DFT results

| Compound | Space group | Method | Result |
|---|---|---|---|
| Sn2SSe | I41/amd, tetragonal | B3PW91 | unit cell volume 417.8 Å³; number of formula units Z 4 |
| BaCaPt | P4/nmm, tetragonal | SOGGA | unit cell volume (6 atoms) 177.7 Å³; volume per atom 29.61 Å³ |